Computed values

## SnTe3O8 (Ia-3)
HSE results
unit-cell volume: 1454 Å³
number of formula units Z: 8

## HgS (P3221)
PET-MAD-S 1.6 (machine-learned potential) results
unit cell volume (6 atoms): 150.1 Å³

## cesium rubidium lithium selenide CsRbLi<sub>2</sub>Se<sub>2</sub> (P4mm)
GGA-PBEsol results
unit cell volume: 161.8 Å³
number of formula units Z: 1

## Ca-Mn-Pb compound Ca<sub>5</sub>MnPb<sub>3</sub> (P6<sub>3</sub>/mcm)
r²SCAN results
volume of the unit cell: 529.7 Å³
number of formula units Z: 2

## SnHf<sub>2</sub>GeSi<sub>2</sub>N<sub>8</sub> (Pm)
MACE-MPA-0 (machine-learned potential) results
unit-cell volume: 192.5 Å³
number of formula units Z: 1

## Ni<sub>2</sub>Pd<sub>2</sub>Pt<sub>2</sub>Fe<sub>4</sub>CoMn (Pm)
GGA-PBEsol results
cell volume (12 atoms): 150.8 Å³

## AgCuIn2Se3S (P1)
MACE-MPA-0 (machine-learned potential) results
cell volume: 209.8 Å³
number of atoms in the cell: 8
volume per atom: 26.23 Å³

## Zn-Y-Sc compound ZnY<sub>2</sub>Sc (P4/mmm)
HSE results
unit-cell volume (Z = 1): 105.8 Å³
volume per atom: 26.45 Å³

## lanthanum iron nitride LaFeN<sub>2</sub> (P3<sub>1</sub>21)
r²SCAN results
unit cell volume: 177.1 Å³
number of atoms in the cell: 12

## NaICl<sub>2</sub> (C2/c)
r²SCAN results
cell volume V (16 atoms): 488.6 Å³
volume per atom: 30.54 Å³

## indium palladium boride In<sub>2</sub>Pd<sub>6</sub>B (Fm-3m)
PET-MAD-S 1.6 (machine-learned potential) results
volume of the conventional unit cell (Z = 4): 544.8 Å³
volume per atom: 15.13 Å³

## yttrium carbide Y<sub>3</sub>C<sub>2</sub> (R-3m)
GGA-PBEsol results
volume of the conventional unit cell (hexagonal axes, 15 atoms): 309.3 Å³

## strontium lanthanum cobalt oxide SrLa<sub>2</sub>CoO<sub>6</sub> (Cmcm)
r2SCAN+U results
unit cell volume: 625.6 Å³
number of formula units Z: 4

## dysprosium nickel germanide DyNiGe<sub>2</sub> (Cmcm)
r²SCAN results
conventional cell volume (16 atoms): 279.2 Å³
volume per atom: 17.45 Å³

## Al<sub>4</sub>InMg<sub>7</sub>Cu<sub>4</sub>Se<sub>16</sub> (P-4)
r²SCAN results
unit cell volume (Z = 2): 1558 Å³

## GaAl4N2Sb3 (I-4m2)
AM05 results
volume of the unit cell: 387.6 Å³
number of atoms in the cell: 20

## Ca-La-Zn compound CaLa<sub>2</sub>Zn (P4/mmm)
r²SCAN results
cell volume V (Z = 1): 136.0 Å³

## iron(II) orthogermanate (Fd-3m)
optB86b-vdW results
volume of the conventional unit cell: 590.8 Å³
number of atoms in the cell: 56

## Mg-Ru-Zn-Sn compound Mg<sub>3</sub>Ru<sub>2</sub>ZnSn<sub>3</sub> (P-62m)
r²SCAN results
volume of the conventional unit cell (9 atoms): 160.5 Å³
volume per atom: 17.83 Å³

## ZrZnAg (I4mm)
GGA-PBEsol results
unit cell volume: 104.0 Å³
number of atoms in the cell: 6

## thallium yttrium copper selenide Tl<sub>2</sub>YCuSe<sub>3</sub> (P6<sub>3</sub>/mmc)
r2SCAN+rVV10 results
cell volume: 367.6 Å³
number of formula units Z: 2

## Sr-Mn-Pt compound SrMnPt (Imma)
GGA-PBEsol results
remark: not the ground state
volume of the unit cell: 235.5 Å³
number of atoms in the cell: 12
volume per atom: 19.63 Å³

## magnesium zirconium nitride MgZr<sub>4</sub>N<sub>5</sub> (Immm)
GGA-PBEsol results
cell volume (20 atoms): 231.1 Å³

## Na2MoO4 (Fd-3m)
SCAN results
cell volume V (Z = 8): 731.9 Å³